With DFT (r2SCAN), we obtain for W12SiB6 (Im-3) a bare plasma frequency ωpl of 2.60 eV, a √⟨v_F²⟩ of 2.57 ×10⁵ m/s and a product of resistivity and mean free path of 20.7 ×10⁻¹⁶ Ω m².
With DFT (r2SCAN), we obtain for Sn5Ga2Ca4 (P2/m) a bare plasma frequency ωpl of 3.31 eV, a √⟨v_F²⟩ of 6.63 ×10⁵ m/s, a product of resistivity and mean free path of 31.2 ×10⁻¹⁶ Ω m², a minimum plasma energy ħω_p of 3.01 eV, a plasma frequency along the direction where it is highest of 3.64 eV and a resistivity–mean free path product along the best axis of 27.9 ×10⁻¹⁶ Ω m².
With DFT (r2SCAN), we obtain for Al6Cu5Zr3 (Pmmn) a bare plasma frequency ωpl of 2.46 eV, a √⟨v_F²⟩ of 2.58 ×10⁵ m/s, a product of resistivity and mean free path of 23.6 ×10⁻¹⁶ Ω m², a minimum plasma energy ħω_p of 1.90 eV, a plasma frequency along the direction where it is highest of 2.85 eV and a resistivity–mean free path product along the best axis of 18.5 ×10⁻¹⁶ Ω m².
Calculations on Au2AgSc2 (P4/mbm) with DFT (r2SCAN) yield a bare plasma frequency ωpl of 4.10 eV, a √⟨v_F²⟩ of 4.85 ×10⁵ m/s, a product of resistivity and mean free path of 15.3 ×10⁻¹⁶ Ω m², a minimum plasma energy ħω_p of 3.73 eV, a plasma frequency along the direction where it is highest of 4.75 eV and a resistivity–mean free path product along the best axis of 13.0 ×10⁻¹⁶ Ω m².
Calculations on PdCa4Sr (Immm) with DFT (r2SCAN) yield a bare plasma frequency ωpl of 2.60 eV, a √⟨v_F²⟩ of 3.63 ×10⁵ m/s, a product of resistivity and mean free path of 28.5 ×10⁻¹⁶ Ω m², a minimum plasma energy ħω_p of 2.42 eV, a plasma frequency along the direction where it is highest of 2.73 eV and a resistivity–mean free path product along the best axis of 24.6 ×10⁻¹⁶ Ω m².
With DFT (r2SCAN), we obtain for Au3Ag2Pt2 (C2/m) a bare plasma frequency ωpl of 6.10 eV, a √⟨v_F²⟩ of 8.16 ×10⁵ m/s, a product of resistivity and mean free path of 11.2 ×10⁻¹⁶ Ω m², a minimum plasma energy ħω_p of 5.35 eV, a plasma frequency along the direction where it is highest of 7.07 eV and a resistivity–mean free path product along the best axis of 8.44 ×10⁻¹⁶ Ω m².
Calculations on In2Rh3S2 shandite with DFT (r2SCAN) yield a bare plasma frequency ωpl of 3.06 eV, a √⟨v_F²⟩ of 3.73 ×10⁵ m/s, a product of resistivity and mean free path of 20.4 ×10⁻¹⁶ Ω m², a minimum plasma energy ħω_p of 3.05 eV, a plasma frequency along the direction where it is highest of 3.07 eV and a resistivity–mean free path product along the best axis of 20.0 ×10⁻¹⁶ Ω m².
With DFT (r2SCAN), we obtain for SrAu4Zn (C2/m) a bare plasma frequency ωpl of 4.29 eV, a √⟨v_F²⟩ of 6.72 ×10⁵ m/s, a product of resistivity and mean free path of 19.2 ×10⁻¹⁶ Ω m², a minimum plasma energy ħω_p of 4.02 eV, a plasma frequency along the direction where it is highest of 4.63 eV and a resistivity–mean free path product along the best axis of 17.0 ×10⁻¹⁶ Ω m².
With DFT (r2SCAN), we obtain for murashkoite (iron monophosphide) a bare plasma frequency ωpl of 1.19 eV, a √⟨v_F²⟩ of 2.40 ×10⁵ m/s, a product of resistivity and mean free path of 94.9 ×10⁻¹⁶ Ω m², a minimum plasma energy ħω_p of 1.04 eV, a plasma frequency along the direction where it is highest of 1.39 eV and a resistivity–mean free path product along the best axis of 77.7 ×10⁻¹⁶ Ω m².
With DFT (r2SCAN), we obtain for SnAu3Sr2Ge4 (P-4m2) a bare plasma frequency ωpl of 3.52 eV, a √⟨v_F²⟩ of 5.99 ×10⁵ m/s, a product of resistivity and mean free path of 25.2 ×10⁻¹⁶ Ω m², a minimum plasma energy ħω_p of 2.23 eV, a plasma frequency along the direction where it is highest of 4.01 eV and a resistivity–mean free path product along the best axis of 20.2 ×10⁻¹⁶ Ω m².
Calculations on Cu3Pt2La (Cmmm) with DFT (r2SCAN) yield a bare plasma frequency ωpl of 4.41 eV, a √⟨v_F²⟩ of 6.16 ×10⁵ m/s, a product of resistivity and mean free path of 16.6 ×10⁻¹⁶ Ω m², a minimum plasma energy ħω_p of 3.30 eV, a plasma frequency along the direction where it is highest of 5.65 eV and a resistivity–mean free path product along the best axis of 10.7 ×10⁻¹⁶ Ω m².
With DFT (r2SCAN), we obtain for PdNiP (P4/nmm) a bare plasma frequency ωpl of 4.42 eV, a √⟨v_F²⟩ of 4.03 ×10⁵ m/s, a product of resistivity and mean free path of 10.7 ×10⁻¹⁶ Ω m², a minimum plasma energy ħω_p of 4.40 eV, a plasma frequency along the direction where it is highest of 4.43 eV and a resistivity–mean free path product along the best axis of 10.7 ×10⁻¹⁶ Ω m².